{"compound": "B₂GeIr₅Mg₂", "space_group": "P4/mbm, No. 127", "method": "r²SCAN", "elastic stiffness constant C11 [GPa]": 391, "elastic stiffness constant C12 [GPa]": 181, "elastic stiffness constant C13 [GPa]": 145, "elastic stiffness constant C33 [GPa]": 486, "elastic stiffness constant C44 [GPa]": 96.7, "elastic stiffness constant C66 [GPa]": 121}
{"compound": "BiSiF7", "space_group": "P21", "method": "r²SCAN", "elastic stiffness constant C11 [GPa]": 69.6, "elastic stiffness constant C12 [GPa]": 35.9, "elastic stiffness constant C13 [GPa]": 42.5, "elastic stiffness constant C22 [GPa]": 59.8, "elastic stiffness constant C23 [GPa]": 19.6, "elastic stiffness constant C33 [GPa]": 141}